r2SCAN+SOC predicts that Al2Pt2Co2MnTi (P-4m2) has a magnetic anisotropy constant of -4.92 MJ/m³, a magnetic anisotropy energy of -1.1 meV per magnetic atom and a spin magnetisation of 0.75 T.

r2SCAN+SOC gives Cr2VSi6 (C222) a magnetic anisotropy constant of 0.013 MJ/m³, a magnetic anisotropy energy of 0.0044 meV per magnetic atom and a spin magnetisation of 0.11 T.

r2SCAN+SOC gives AlCr2B2 (P4/mbm) a magnetic anisotropy constant of 0.21 MJ/m³ and a magnetic anisotropy energy of 0.030 meV per magnetic atom.

r2SCAN+SOC gives Zn3CoHf4 (P4/mmm) a magnetic anisotropy constant of 0.87 MJ/m³, a magnetic anisotropy energy of 0.75 meV per magnetic atom and a spin magnetisation of 0.11 T.